TaTeI3 (space group C2/c) by HSE06 hybrid DFT -> unit cell volume (40 atoms) 1671 Å³
vanadium aluminum boride (V2AlB6) (space group P6/mmm) by r2SCAN meta-GGA -> unit cell volume (9 atoms) 72.09 Å³, volume per atom 8.010 Å³
rubidium gold fluoride (RbAuF6) (space group R-3m) by CAM-B3LYP -> volume of the unit cell (hexagonal axes, 24 atoms) 405.5 Å³
intermetallic YCo (space group P6_3/mmc) by PET-OMat-S (machine-learned potential) -> unit cell volume 82.21 Å³, number of atoms in the cell 4
intermetallic Sr2Au3Al (space group Pmm2) by r2SCAN meta-GGA -> volume of the unit cell 153.1 Å³, number of formula units Z 1
WMoSrBaO8 (space group I-4m2) by r2SCAN meta-GGA -> cell volume V (24 atoms) 433.0 Å³
intermetallic VPt3 (space group Pm-3m) by r²SCAN+rVV10 -> volume of the unit cell 58.97 Å³, number of atoms in the cell 4, volume per atom 14.74 Å³
ordered Mg0.75Zn0.25S (space group I-42m) by r²SCANh -> unit cell volume 349.9 Å³, number of atoms in the cell 16, volume per atom 21.87 Å³